Calculated properties

compound, symmetry, theory, remark, result
Tb2BiO2, I4/mmm, PET-OMat-S (machine-learned potential), -, cell volume V 208.0 Å³; number of atoms in the cell 10
Al1 As4 Ga1 Hg1 Si1, P-421m, HSE06, -, volume of the unit cell 374.4 Å³; number of atoms in the cell 16; volume per atom 23.40 Å³
O6 Ra2 W1 Zn1, Fm-3m, LDA, -, unit-cell volume 533.5 Å³; number of atoms in the cell 40
Al4 As3 B1 Bi2, R3m, r2SCAN+D3(BJ)-ATM, -, cell volume V (hexagonal axes) 728.7 Å³; number of formula units Z 3; volume per atom 24.29 Å³
half-Heusler DyNiSb, -, vdW-DF2, -, cell volume V 278.8 Å³; number of formula units Z 4; volume per atom 23.23 Å³
CsCl-type TbZn, -, PBEsol, -, unit cell volume (Z = 1) 43.46 Å³; volume per atom 21.73 Å³
LaAlO3 (lanthanum aluminate), Imma, PBEsol, -, unit cell volume (20 atoms) 215.8 Å³; volume per atom 10.79 Å³
TiNi2Pt, P4/mmm, SevenNet-0 (machine-learned potential), -, cell volume (Z = 1) 52.34 Å³
DyAlO3 (dysprosium aluminate), Imma, r²SCAN, -, unit cell volume (Z = 4) 201.4 Å³; volume per atom 10.07 Å³
As1 Cd2 P1, P21/c, r2SCAN+rVV10, -, unit cell volume 357.6 Å³; number of atoms in the cell 16
C6 Mo3 Ta1 W2, P3m1, PET-MAD-S 1.6 (machine-learned potential), -, unit cell volume (Z = 1) 127.7 Å³
Ba2ZnO3, P-3m1, rigid-ion Morse (force field), doubtful: it relaxed to a cell whose proportions differ from the given one's by over 8%, volume of the conventional unit cell 96.93 Å³; number of formula units Z 1
LaY3Rh4, Cm, r²SCAN, -, unit cell volume 346.4 Å³; number of atoms in the cell 16
Hf1 N4 Nb2 Zr1, P2/m, PBEsol, -, volume of the unit cell (8 atoms) 88.06 Å³
monoclinic Ga2S3, Cc, B3LYP, -, cell volume 472.0 Å³; number of atoms in the cell 20
Co1 Cu1, P63/mmc, SevenNet-0 (machine-learned potential), -, unit cell volume (Z = 2) 45.73 Å³